At the r2SCAN level, AgSbSn (space group I4mm) shows a cell volume V of 145.0 Å³ and a number of formula units Z of 2.